Crystal	Symmetry	Theory	Absolute value of eQV_zz/h at the copper nucleus [MHz]	Highest-frequency Cu NQR line [MHz]	V_zz(C) [×10²¹ V/m²]	Asymmetry parameter η of the C EFG tensor	V_zz(As) [×10²¹ V/m²]	Asymmetry parameter η of the As EFG tensor
Na2Cu(AsO4)(CO3)	P21/m	r2SCAN	17.5	9.28	2.94	0.33	1.26	0.16